First-principles data

formula; symmetry; system; functional; electron work function [eV]
V6CrMn; Amm2; (011) surface, ending in 2 V over VCr; r2SCAN; 4.0
La2NiGa10; I4/mmm; (101) face, top layer Ga, then Ga, Ga, Ga, Ga, Ga and Ga; r2SCAN; 4.6
WRu7; P-6m2; (10-10) face, top layer 2 Ru, then WRu; r2SCAN; 4.7
RuNb3S6; P6322; (10-10) face, top layer RuNb2S4, then RuNb2S4; r2SCAN; 4.4
Sc2Ta3Ge4; Pnma; (010) face; r2SCAN; 4.8
Zr5NiSb3; P63/mcm; (0001) face, top layer Zr (out of Zr2Ni), then Zr3Sb3; r2SCAN; 3.2
GeTe2; P-3m1; (01-11) face; r2SCAN+rVV10; 5.3
BaPd3Sn2; P6mm; (11-21) face, top layer Pd2Sn2, then Ba; r2SCAN; 3.7
TaNb6W3; P21/m; (110) face; r2SCAN; 3.8
Hf2Ni2Pd; I4/mmm; (103) face, spin-paired calculation; r2SCAN; 4.4
CuIn2AsSe2; I-4m2; (103) face, top layer CuIn2, then Se; r2SCAN+rVV10; 4.4
BaMg2; P63/mmc; (10-10) surface, 11.3 Å film; PBEsol; 2.5
Zr3O; Imma; (010) face; r2SCAN; 3.7
RuIr2; P-3m1; (10-10) face, top layer Ir, then Ir; r2SCAN; 5.3
Pt8In; I4/mmm; (301) surface; r2SCAN; 5.4
CeCoGe3; -; (100)-cut slab, thickness ≈ 11 Å, Y substituted for the outermost Ce; PBEsol; 4.2